AgGaTe2 (space group I-42d) was studied in LDA, where its cell volume equals 466.7 Å³ and its number of formula units Z equals 4. Sc2La2Si3 (space group P-6m2, No. 187) was studied in PBE, where its conventional cell volume equals 204.6 Å³ and its number of formula units Z equals 1. Within r2SCAN, CuMnTi2 (space group Fm-3m, No. 225) is found to have a unit cell volume (16 atoms) of 216.8 Å³. Within AM05, Mn2PtGe (space group P4/mmm) is found to have a volume of the unit cell (4 atoms) of 52.60 Å³. Zn3Cu2Ir3 (space group Immm, No. 71) was studied in PBEsol, where its volume of the conventional unit cell (16 atoms) equals 208.4 Å³ and its volume per atom equals 13.03 Å³. Within r2SCAN, TaLuN2 (space group R3m, No. 160) is found to have a cell volume (hexagonal axes, 12 atoms) of 140.6 Å³. Within r2SCAN+rVV10, NiY3Te (space group C2/m, No. 12) is found to have a volume of the conventional unit cell (20 atoms) of 514.0 Å³. Within PBEsol, MgNb2B6 (space group P6/mmm) is found to have a conventional cell volume (9 atoms) of 81.51 Å³ and a volume per atom of 9.057 Å³. Within r2SCAN+rVV10, Au2BaSb2 (space group P21/m, No. 11) is found to have a unit cell volume (Z = 2) of 262.7 Å³. Within SevenNet-0+D3(BJ) (machine-learned potential), C6H14Cl4CoN2 (space group P21/c) is found to have a cell volume V of 1136 Å³ and a number of atoms in the cell of 108. Ni9O10 (space group P-1, No. 2) was studied in r2SCAN+U, where its unit cell volume equals 178.8 Å³, its number of formula units Z equals 1 and its volume per atom equals 9.410 Å³. InY5Te4 (space group Immm, No. 71) was studied in r2SCAN+rVV10, where its volume of the conventional unit cell (Z = 2) equals 583.8 Å³.